- TiP₄O₁₂ (C2/c): DFT (r2SCAN) hole mass (along b) 6.8 m_e, hole mass (along [101]) 12 m_e, hole mass (at 10° from [10−1]) 26 m_e
- CuSe3Br (Pmna): DFT (r2SCAN) hole mass (along b) 1.0 m_e, hole mass (along c) 3.5 m_e, hole mass (along a) 4.6 m_e
- ordered Cs₀.₃₇₅Rb₀.₅Na₀.₁₂₅Cl (R3̄m): r2SCAN+rVV10 hole mass (in the ab plane) 5.6 m_e, hole mass (along c) 5.7 m_e
- CaMg₂WO₆ (calcium magnesium tungsten oxide) (R3): DFT (r2SCAN) hole mass (in the ab plane) 5.7 m_e, hole mass (along c) 10 m_e